{"formula": "LiGa(100)/FeAs₂(101) interface", "xc": "r²SCAN+rVV10 with HSE06 band edges", "remark": "this method failed a lab check: a barrier's change between two metals on one substrate", "n-type Schottky barrier [eV]": 0.84, "p-type Schottky barrier [eV]": 0.48}
{"formula": "Ti6Mn5Fe", "sg": "Immm", "xc": "DFT (r2SCAN)", "electronic density of states at the Fermi level N(E_F) [per eV per atom]": 0.84}
{"formula": "BaCo2Ga3", "sg": "Cmcm", "xc": "DFT (r2SCAN)", "barium electric field gradient (V_zz) [×10²¹ V/m²]": -14.0, "Ba quadrupolar asymmetry parameter η_Q": 0.14, "unsigned quadrupole coupling constant (QCC) of Ba [MHz]": 79.9, "highest-frequency Ba NQR line [MHz]": 40.1, "cobalt electric field gradient (V_zz) [×10²¹ V/m²]": 1.82, "Co quadrupolar asymmetry parameter η_Q": 0.76}
{"formula": "Cu₂CdSiTe₂S₂", "sg": "#42", "case": "electrons", "xc": "HSE06 with spin–orbit coupling", "Seebeck coefficient at 600 K and a carrier concentration of 1e+18 cm⁻³ [uV/K]": -445, "Seebeck coefficient at 600 K and a carrier concentration of 1e+19 cm⁻³ [uV/K]": -259, "Seebeck coefficient at 600 K and a carrier concentration of 1e+20 cm⁻³ [uV/K]": -112}
{"formula": "CeZnPO", "sg": "R-3m", "xc": "DFT (r2SCAN)", "electron effective mass m* [m₀]": 3.60}
{"formula": "Pt4Pd6LiAu", "sg": "I4/mmm", "xc": "hybrid DFT (HSE06)", "lowest zone-centre optic mode frequency (negative when imaginary) [cm^-1]": 55.67}
{"formula": "CsNiFeF₆ (cesium nickel iron fluoride)", "sg": "#74", "xc": "r²SCAN+U", "E above hull [meV/atom]": 0.0, "volumetric mass density [g/cm³]": 4.30}
{"formula": "Y-Rh-Sn compound Y₂Rh₂Sn", "sg": "#15", "xc": "DFT (r2SCAN)", "N_4d(E_F) of Y in states/(eV·Y atom)": 0.73, "N_4d(E_F) of Rh in states/(eV·Rh atom)": 0.52, "N_5s(E_F) of Sn in states/(eV·Sn atom)": 0.037, "N_5p(E_F) of Sn in states/(eV·Sn atom)": 0.53}
{"formula": "Rb3Ca2H7", "sg": "I4/mmm", "xc": "DFT (r2SCAN)", "DOS effective mass m_d* of the conduction band [m₀]": 2.6, "effective density of states in the conduction band at 300 K [per cm³]": 1.1e+20, "CB1–CB2 separation [eV]": 0.60, "effective hole mass [m₀]": 3.2, "density of states effective mass of holes [m₀]": 6.6, "effective density of states for holes at T = 300 K [per cm³]": 4.2e+20}
{"formula": "Cd2Hg2ZnS5", "sg": "I-4m2", "xc": "DFT (r2SCAN)", "remark": "without LO-TO splitting", "maximum zone-center phonon frequency (no LO-TO splitting) [cm^-1]": 295}
{"formula": "GeP", "sg": "#164", "xc": "r²SCAN+rVV10", "interband part of Im ε(ω) at a photon energy of 0.5 eV": 0.00, "interband part of Im ε(ω) at a photon energy of 0.75 eV": 0.02, "interband part of Im ε(ω) at a photon energy of 1 eV": 0.05, "interband part of Im ε(ω) at a photon energy of 1.25 eV": 0.20, "interband part of Im ε(ω) at a photon energy of 1.5 eV": 0.37, "interband part of Im ε(ω) at a photon energy of 2 eV": 4.9}
{"formula": "Co-Al compound CoAl₅", "sg": "#140", "xc": "r²SCAN+rVV10", "formation energy per atom [eV atom⁻¹]": -0.22}
{"formula": "Sr-Ni-Sn compound SrNi₅Sn₂", "sg": "#71", "xc": "DFT (r2SCAN)", "hyperbolic bandwidth [eV]": 0.00, "average interband ε₂ between 800 and 2500 nm": 39}
{"formula": "Mg₂SiO₄(100)–Bi(0001) interface", "xc": "r²SCAN+rVV10", "remark": "this method failed a lab check: a work of adhesion's change between two substrates", "work of separation (WoS) [J/m²]": 0.390, "work of adhesion (limited to the metal's work of cohesion) [J/m²]": 0.390, "contact angle [degrees]": 75.3}
{"formula": "La4Ir2I3", "sg": "P-3m1", "xc": "r²SCAN+rVV10", "formation energy per atom [eV atom⁻¹]": -1.28}
{"formula": "La-Mg-Pd compound LaMg₄Pd₂", "sg": "#65", "xc": "DFT (r2SCAN)", "interband part of Im ε(ω) at a photon energy of 0.5 eV": 120, "interband part of Im ε(ω) at a photon energy of 0.75 eV": 70, "interband part of Im ε(ω) at a photon energy of 1 eV": 33, "interband part of Im ε(ω) at a photon energy of 1.25 eV": 19, "interband part of Im ε(ω) at a photon energy of 1.5 eV": 17, "interband part of Im ε(ω) at a photon energy of 2 eV": 9.8}
{"formula": "Ba₂FeScO₆ (barium iron scandium oxide)", "sg": "#225", "xc": "hybrid DFT (HSE06)", "clamped-ion dielectric permittivity ε(∞)": 6.32, "n": 2.51, "optical birefringence": 0.000, "electronic zero-frequency reflectivity R(0)": 0.186, "electronic polarizability [Å³ per formula unit]": 19.6}
{"formula": "a-Mg₀.₉Al₀.₁O₀.₆₄N₀.₂₇/4H-SiC", "xc": "r²SCAN with hybrid band edges", "remark": "a learned potential made the glass", "valence band offset (barrier for holes) [eV]": 1.35}
{"formula": "In₅N₂As₂Sb", "sg": "#160", "xc": "DFT (r2SCAN)", "formation energy per atom [eV atom⁻¹]": 0.03}
{"formula": "SrAl₃(BO₃)₄", "sg": "#155", "xc": "DFT (r2SCAN)", "E above hull [meV/atom]": 64, "crystal binding energy relative to isolated atoms [eV atom⁻¹]": 6.44, "volumetric mass density [g/cm³]": 3.58}
{"formula": "BiSeBr", "sg": "#186", "case": "sheet, 4 layers", "xc": "r²SCAN+D3(BJ)", "remark": "doubtful", "surface ionization potential [eV]": 6.76}
{"formula": "TiMoO₄F₂", "sg": "#6", "xc": "HSE06+D3", "HSE06 bulk modulus [GPa]": 52, "shear modulus (HSE06) [GPa]": 45, "HSE06 Young's modulus [GPa]": 105}
{"formula": "Ni₂ZnP (nickel zinc phosphide)", "sg": "#62", "xc": "DFT (r2SCAN)", "unsigned quadrupole coupling constant (QCC) of Zn [MHz]": 9.15, "highest-frequency Zn NQR line [MHz]": 2.74, "phosphorus electric field gradient (V_zz) [×10²¹ V/m²]": 4.24, "P quadrupolar asymmetry parameter η_Q": 0.80}
{"formula": "Zr-Au compound Zr₃Au₄", "sg": "#139", "xc": "DFT (r2SCAN)", "C11 [GPa]": 188, "C12 [GPa]": 136, "C13 [GPa]": 110, "C33 [GPa]": 241, "C44 [GPa]": 70.1, "C66 [GPa]": 95.0}